With DFT (r2SCAN), we obtain for Al6NiBa7Si7 (space group P-6m2) a share of sunlight that a flat surface absorbs of 60 %, a plasmonic quality −ε1/ε2 at 555 nm of 0.00, a reflectance at 555 nm of 36 %, a transmittance of daylight through a film 10 nm thick of 39 %, a contrast of the reflectance between polarisations at 555 nm of 5 points and a ratio of the second-greatest to the greatest of the three principal plasma energies of 1.
With DFT (r2SCAN), we obtain for Heusler InNi2Sc a share of sunlight that a flat surface absorbs of 42 %, a plasmonic quality −ε1/ε2 at 800 nm of 0.45, a reflectance at 800 nm of 59 % and a transmittance of daylight through a film 10 nm thick of 35 %.
Calculations on BaAu2Bi2 (space group P4/nmm) with r2SCAN+rVV10 yield a share of sunlight that a flat surface absorbs of 45 %.
With DFT (r2SCAN), we obtain for Ga2Pt2Sr (space group I4/mmm) a share of sunlight that a flat surface absorbs of 32 %, a plasmonic quality −ε1/ε2 at 633 nm of 0.95, a reflectance at 633 nm of 69 %, a transmittance of daylight through a film 10 nm thick of 38 %, a contrast of the reflectance between polarisations at 633 nm of 6 points and a mean ε2 of the transitions between bands from 800 to 2500 nm of 27.9.
Calculations on AlY (space group Cmcm) with DFT (r2SCAN) yield a share of sunlight that a flat surface absorbs of 47 %, a plasmonic quality −ε1/ε2 at 633 nm of 0.09, a reflectance at 633 nm of 52 %, a transmittance of daylight through a film 10 nm thick of 36 %, a contrast of the reflectance between polarisations at 633 nm of 4 points and a mean ε2 of the transitions between bands from 800 to 2500 nm of 22.8.
Calculations on Cu4CaAs2 (space group R-3m) with DFT (r2SCAN) yield a share of sunlight that a flat surface absorbs of 55 %, a plasmonic quality −ε1/ε2 at 800 nm of 0.00, a reflectance at 800 nm of 47 %, a transmittance of daylight through a film 10 nm thick of 23 %, a contrast of the reflectance between polarisations at 800 nm of 3 points and a ratio of the second-greatest to the greatest of the three principal plasma energies of 1.
Calculations on SnPtMg (space group P63mc) with DFT (r2SCAN) yield a share of sunlight that a flat surface absorbs of 33 %, a plasmonic quality −ε1/ε2 at 633 nm of 0.76, a reflectance at 633 nm of 56 %, a transmittance of daylight through a film 10 nm thick of 38 % and a contrast of the reflectance between polarisations at 633 nm of 24 points.
With DFT (r2SCAN), we obtain for Au3Cs (space group P-62m) a share of sunlight that a flat surface absorbs of 41 %, a plasmonic quality −ε1/ε2 at 555 nm of 0.96, a reflectance at 555 nm of 49 % and a contrast of the reflectance between polarisations at 555 nm of 58 points.
Calculations on Zn3NiY4 (space group Im-3m) with DFT (r2SCAN) yield a share of sunlight that a flat surface absorbs of 46 %, a plasmonic quality −ε1/ε2 at 633 nm of 0.00, a reflectance at 633 nm of 48 %, a transmittance of daylight through a film 10 nm thick of 32 %, a contrast of the reflectance between polarisations at 633 nm of 0 points and a mean ε2 of the transitions between bands from 800 to 2500 nm of 26.0.
With DFT (r2SCAN), we obtain for Ga3Mg5 (space group P63/mcm) a share of sunlight that a flat surface absorbs of 20 %, a plasmonic quality −ε1/ε2 at 633 nm of 0.97, a reflectance at 633 nm of 77 %, a transmittance of daylight through a film 10 nm thick of 15 %, a contrast of the reflectance between polarisations at 633 nm of 2 points and a ratio of the second-greatest to the greatest of the three principal plasma energies of 0.76.
Calculations on MgSr2Ge2 (space group P4/mbm) with DFT (r2SCAN) yield a share of sunlight that a flat surface absorbs of 58 %, a plasmonic quality −ε1/ε2 at 350 nm of 0.16, a reflectance at 350 nm of 48 %, a transmittance of daylight through a film 10 nm thick of 39 %, a contrast of the reflectance between polarisations at 350 nm of 23 points and a ratio of the second-greatest to the greatest of the three principal plasma energies of 1.
With r2SCAN+rVV10, we obtain for InPt2Se3 (space group P-3m1) a share of sunlight that a flat surface absorbs of 48 %, a plasmonic quality −ε1/ε2 at 633 nm of 0.00 and a reflectance at 633 nm of 45 %.
With DFT (r2SCAN), we obtain for L12 YPt3 (space group Pm-3m) a share of sunlight that a flat surface absorbs of 44 %, a plasmonic quality −ε1/ε2 at 633 nm of 0.00, a reflectance at 633 nm of 50 %, a transmittance of daylight through a film 10 nm thick of 12 %, a contrast of the reflectance between polarisations at 633 nm of 0 points and a mean ε2 of the transitions between bands from 800 to 2500 nm of 15.6.
Calculations on PdAgZn2 (space group Fm-3m) with DFT (r2SCAN) yield a share of sunlight that a flat surface absorbs of 15 %, a plasmonic quality −ε1/ε2 at 633 nm of 10.13, a reflectance at 633 nm of 95 % and a transmittance of daylight through a film 10 nm thick of 67 %.
With DFT (r2SCAN), we obtain for platinum monogermanide (space group P63/mmc) a share of sunlight that a flat surface absorbs of 33 %, a plasmonic quality −ε1/ε2 at 800 nm of 0.34, a reflectance at 800 nm of 64 %, a transmittance of daylight through a film 10 nm thick of 28 %, a contrast of the reflectance between polarisations at 800 nm of 6 points and a ratio of the second-greatest to the greatest of the three principal plasma energies of 1.
With DFT (r2SCAN), we obtain for Al3NiGe (space group R-3m) a share of sunlight that a flat surface absorbs of 23 %, a plasmonic quality −ε1/ε2 at 250 nm of 0.97, a reflectance at 250 nm of 62 % and a transmittance of daylight through a film 10 nm thick of 33 %.
Calculations on RbTh2Se6 (space group Immm) with r2SCAN+rVV10 yield a share of sunlight that a flat surface absorbs of 64 %, a plasmonic quality −ε1/ε2 at 633 nm of 0.00, a reflectance at 633 nm of 33 %, a transmittance of daylight through a film 200 nm thick of 16 % and a contrast of the reflectance between polarisations at 633 nm of 37 points.
With r2SCAN+rVV10, we obtain for Hf2NH2 (space group P-3m1) a share of sunlight that a flat surface absorbs of 30 %, a plasmonic quality −ε1/ε2 at 633 nm of 0.66, a reflectance at 633 nm of 67 % and a contrast of the reflectance between polarisations at 633 nm of 15 points.
With DFT (r2SCAN), we obtain for Nb3B5 (space group P-62m) a share of sunlight that a flat surface absorbs of 46 %, a plasmonic quality −ε1/ε2 at 633 nm of 0.00 and a reflectance at 633 nm of 53 %.
Calculations on ZnPt5As (space group P4/mmm) with DFT (r2SCAN) yield a share of sunlight that a flat surface absorbs of 35 %, a plasmonic quality −ε1/ε2 at 633 nm of 0.24, a reflectance at 633 nm of 68 % and a transmittance of daylight through a film 10 nm thick of 13 %.
Calculations on SnPt2Y (space group P63/mmc) with DFT (r2SCAN) yield a share of sunlight that a flat surface absorbs of 43 %, a plasmonic quality −ε1/ε2 at 633 nm of 0.29, a reflectance at 633 nm of 53 % and a transmittance of daylight through a film 10 nm thick of 44 %.
With DFT (r2SCAN), we obtain for SnIn6Ca (space group Fm-3m) a share of sunlight that a flat surface absorbs of 13 %, a plasmonic quality −ε1/ε2 at 633 nm of 1.83, a reflectance at 633 nm of 86 %, a transmittance of daylight through a film 10 nm thick of 16 %, a contrast of the reflectance between polarisations at 633 nm of 0 points and a mean ε2 of the transitions between bands from 800 to 2500 nm of 93.2.
With DFT (r2SCAN), we obtain for Ir2BaP2 (space group I4/mmm) a share of sunlight that a flat surface absorbs of 56 %, a plasmonic quality −ε1/ε2 at 532 nm of 0.00, a reflectance at 532 nm of 36 %, a transmittance of daylight through a film 10 nm thick of 40 %, a contrast of the reflectance between polarisations at 532 nm of 14 points and a ratio of the second-greatest to the greatest of the three principal plasma energies of 1.
With DFT (r2SCAN), we obtain for Au5Cd (space group R32) a share of sunlight that a flat surface absorbs of 18 %, a plasmonic quality −ε1/ε2 at 633 nm of 3.94, a reflectance at 633 nm of 89 %, a transmittance of daylight through a film 10 nm thick of 51 %, a contrast of the reflectance between polarisations at 633 nm of 0 points and a ratio of the second-greatest to the greatest of the three principal plasma energies of 0.96.